With DFT (r2SCAN), we obtain for HgP6ON10 (C2/m) a r2SCAN high-frequency relative permittivity of 4.46.